DFT results

BaSn2O3 in C2/c; PBEsol; polycrystalline shear wave velocity 1.777 km/s; θD from the mean sound velocity 217.2 K
Zr3Rh4 intermetallic in R-3, rhombohedral; r2SCAN; superconducting pairing gap 0.49 meV; relative width of the superconducting gap distribution 48 %; London penetration length 100 nm; ξ 61 nm; electronic specific heat coefficient γ including electron-phonon enhancement 19 mJ/(K² mol of formula units); sum of the spin-up and spin-down DOS at the Fermi energy 0.63 per eV per atom
MnFe5 in Cm; r2SCAN; magnetization M 2.94 μB per atom
Hg3STe2 in Imm2, orthorhombic, (100) surface, 8.9 Å thick film; r2SCAN; E_vac − E_CBM 4.31 eV
MgNbRuAl in F-43m; r2SCAN; convex hull distance ΔE_hull 103 meV per atom; cohesive energy per atom 4.88 eV per atom; crystallographic density Dx 6.58 g/cm^3
CaSc2In3 in P4/mmm; PBEsol; softest optical mode frequency at q = 0 (negative if unstable) 73.74 cm⁻¹
SnCdS2 (tin cadmium sulfide) in P-3m1, trigonal; MVS; electron effective mass 0.30 mₑ
BaGa2Te2S2 in Cccm, orthorhombic, at T = 300 K; r2SCAN+rVV10; phonon frequency at which cumulative κ_lat reaches 50% of the total 37 cm⁻¹; phonon frequency at which cumulative κ_lat reaches 90% of the total 124 cm⁻¹